Calculated properties

formula; symmetry; functional; unit cell volume [Å³]; number of formula units Z; volume per atom [Å³]
BaSrSn2S6; P-6m2; MACE-MPA-0 (machine-learned potential); 261.4; 1; 26.14